Simulation summary

| crystal | space group | functional | relative contribution of polar optical phonons to electron scattering in the pure crystal at 900 K [%] | ratio of the maximum n-type power factor along the best axis to the worst-axis power factor at the same carrier concentration (AMSET, 900 K) | (S²σ)_max along the best-performing axis (n-type, T = 900 K, AMSET) [μW/(cm K²)] | electrical conductivity at an electron concentration of 10¹⁹ cm⁻³ and 900 K (AMSET) [S/cm] | μ_n from AMSET at 900 K and 10¹⁹ electrons/cm³ [cm²/Vs] |
|---|---|---|---|---|---|---|---|
| MgSnP2 | I-42d | AMSET without the carriers' screening of phonons (r²SCAN's bands fitted to HSE06's, with spin-orbit coupling) | 92 | 1.6 | 46.4 | 68 | 42 |